Simulation summary

When Cs2PbTa6Cl18 (R-3) is calculated with r2SCAN, the mean Bader basin volume (Cs) is 37.1 Å³, the mean Bader basin volume (Pb) is 24.9 Å³, the mean Bader basin volume (Ta) is 13.8 Å³ and the mean Bader basin volume (Cl) is 28.6 Å³. We ran r2SCAN+U on Mo2LaO6 (P21, No. 4) and found that its shear modulus is 46.3 GPa, its Young's modulus is 124 GPa, its Poisson ratio is 0.34, its density is 5.64 g/cm³, its hydrostatic bulk modulus is 125 GPa and its universal anisotropy index is 1.0. We ran r2SCAN on AlPtIrMn (I-4m2, No. 119) and found that its calculated band gap with spin-orbit coupling is 0.00 eV. We ran r2SCAN on Rh2ZrMg (P4/mmm, No. 123) and found that its unscreened plasma energy of free electrons is 3.19 eV, its lowest plasmon is 12.63 eV, its plasmonic quality −ε1/ε2 at 633 nm is 0.19, its sunlight absorbed by an opaque piece is 43 %, its daylight through a 10 nm film is 31 % and its width of hyperbolic range is 0.00 eV. We ran r2SCAN+rVV10 on C24H26N4Ni2O16 (P-1, No. 2) and found that its net magnetic moment is 0.00 μB per atom. When Mo6W3V2Ta (Cmmm, No. 65) is calculated with r2SCAN, the absorption of a small sphere in water (400 to 700 nm) is 10 μm²/μm³ and the absorption of a small sphere in water (700 to 1350 nm) is 3.8 μm²/μm³. When ordered In0.25Al0.75As0.875P0.125 (P3m1, No. 156) is calculated with PET-OMat-S (machine-learned potential), the formation energy is -0.41 eV per atom. When ZrScSr2O6 (P21/c, No. 14) is calculated with r2SCAN, the field gradient Vzz (Sr) is -3.74 ×10²¹ V/m², the field gradient's asymmetry (Sr) is 0.55, the quadrupole coupling size (Sr) is 27.6 MHz, the highest NQR line (Sr) is 4.48 MHz, the field gradient Vzz (Sc) is 0.45 ×10²¹ V/m² and the field gradient's asymmetry (Sc) is 0.46. When O_i in zircon-type holmium orthoarsenate (in the growth that favours it most) is calculated with r2SCAN with HSE06 band edges, the formation energy with Fermi level at valence band top (charge +2) is 1.55 eV, the formation energy with Fermi level at valence band top (charge +1) is 1.88 eV, the formation energy with Fermi level at valence band top (charge 0) is 3.28 eV, the formation energy with Fermi level at valence band top (charge -1) is 6.38 eV and the formation energy with Fermi level at valence band top (charge -2) is 9.82 eV. We ran r2SCAN on Mg4Ga15Al (P4/mmm) and found that its volume is 17.7 Å³ per atom. We ran r2SCAN+rVV10 on ZnPbCaCl6 (P-31c, No. 163) and found that its energy above hull is 49 meV/atom, its cohesive energy is 3.50 eV/atom, its density is 3.69 g/cm³ and its formation energy with spin-orbit coupling is -1.813 eV/atom. When Ga2AuAgBa (Imm2, No. 44) is calculated with r2SCAN, the resistivity times mean free path along worst axis is 23.6 ×10⁻¹⁶ Ω m². We ran r2SCAN on GaCuPtMg (F-43m, No. 216) and found that its electrons per atom (filled shells, Pt 5d) is 9.2, its band centre from the Fermi level (filled shells, Pt 5d) is -3.78 eV, its electrons per atom (filled shells, Cu 3d) is 9.8, its band centre from the Fermi level (filled shells, Cu 3d) is -3.33 eV, its electrons per atom (filled shells, Ga 4s) is 1.3 and its band centre from the Fermi level (filled shells, Ga 4s) is -7.42 eV. When N vacancy in Ca(SCN)2 (C2/c) is calculated with r2SCAN with HSE06 band edges, the unpaired electrons (charge +1) is 0.00, the unpaired electrons (charge 0) is 1, the unpaired electrons (charge -2) is 1 and the unpaired electrons (charge -3) is 0.00. We ran G0W0+BSE on C8H10N2O6 (P1) (at 4.5 GPa) and found that its binding energy of the lowest direct exciton is 1.492 eV, its energy of the lowest bright exciton is 4.377 eV and its refractive index at 589 nm with excitons is 1.712. When Ca3Y3AgS8 (R-3m) is calculated with r2SCAN, the bulk modulus is 66 GPa. When Au2Bi3 (C2/c) is calculated with r2SCAN+rVV10, the interband ε2 (0.5 eV) is 143, the interband ε2 (0.75 eV) is 101, the interband ε2 (1 eV) is 73, the interband ε2 (1.25 eV) is 50, the interband ε2 (1.5 eV) is 35 and the interband ε2 (2 eV) is 19. When GaPtU (P-62m, No. 189) is calculated with r2SCAN, the states at Fermi level with spin-orbit coupling is 0.67 per eV per atom. When ZrHfO (P21/c, No. 14) is calculated with r2SCAN, the states at Fermi level with spin-orbit coupling is 0.30 per eV per atom and the cohesive energy with spin-orbit coupling is 6.74 eV/atom. When Ca10Ge16B6O51 (Pba2) is calculated with r2SCAN, the formation energy is -2.43 eV per atom. We ran HSE06 on ordered Ga0.25Al0.75P0.5As0.5 (Amm2, No. 38) (-2.4% biaxial strain in the (010) plane) and found that its volume is 21.0 Å³ per atom. When ZnMn2N (Cmcm, No. 63) is calculated with r2SCAN, the field gradient Vzz (Zn) is 4.89 ×10²¹ V/m², the field gradient's asymmetry (Zn) is 0.22, the quadrupole coupling size (Zn) is 14.4 MHz, the highest NQR line (Zn) is 4.29 MHz, the field gradient Vzz (N) is -0.74 ×10²¹ V/m² and the field gradient's asymmetry (N) is 0.38. We ran r2SCAN+U on monoclinic manganese metagermanate and found that its Neel temperature is 34 K, its mean field temperature is 60 K, its Curie Weiss temperature is -72 K, its magnon bandwidth is 7.6 meV, its fastest magnon speed is 2.1 km/s and its slowest magnon speed is 0.29 km/s. In experiments on MnGeO3 (ilmenite, R-3), the Curie-Weiss temperature is -310 K (fit below 300 K, magnetic susceptibility). In experiments on MnGeO3 (phase not stated), the Néel temperature is 10 K. We ran r2SCAN+U on W2InScO8 (P-3m1, No. 164) and found that its electron mass (in the ab plane) is 0.99 m_e and its electron mass (along c) is 7.9 m_e. We ran r2SCAN shifted to the HSE06 gap on TeO2 (Ima2) and found that its onset of direct absorption at 1 per μm is 4.03 eV, its calculated onset above band gap is 0.10 eV, its onset of direct absorption at 10 per μm is 4.04 eV, its direct absorption at 589 nm is 0.00 per μm and its efficiency of an ideal solar cell 0.5 μm thick by direct absorption is 0.0 %. When α-cristobalite germanium oxide (100) is calculated with r2SCAN, the surface energy is 1.19 J/m². When PdIrRh2 (R-3m, No. 166) is calculated with r2SCAN, the states at Fermi level with spin-orbit coupling is 1.22 per eV per atom. When Co5Y2B4 (Fmmm, No. 69) is calculated with r2SCAN, the resistivity times mean free path along worst axis is 30.1 ×10⁻¹⁶ Ω m² and the spin polarisation of current is 14 %. When ordered Rb0.5K0.25Na0.25I (P2/m, No. 10) is calculated with r2SCAN+rVV10, the hole mass (at 6° from the normal to the ab plane) is 2.5 m_e, the hole mass (along b) is 2.5 m_e and the hole mass (at 6° from a) is 2.5 m_e. We ran MACE-MPA-0 (machine-learned potential) on AlNi4U (F-43m, No. 216) (+3% biaxial strain in the (001) plane, other dimensions held) and found that its energy relative to the unstrained cell is 24.19 meV/atom and its mean in-plane stress, positive in tension is 8.637 GPa. We ran r2SCAN on ordered Mg0.75Zn0.25S (P-43m, No. 215) and found that its isochoric specific heat at 298 K is 0.659 J/(g K). We ran r2SCAN on ZrMg2BiO6 (R3, No. 146) and found that its electron density of states mass is 1.2 m_e, its effective density of conduction states at 300 K is 3.3e+19 per cm³, its distance to the next conduction band of its spin is 3.76 eV, its distance to the conduction bottom of the other spin is 3.77 eV, its hole mass is 5.2 m_e and its hole density of states mass is 13 m_e.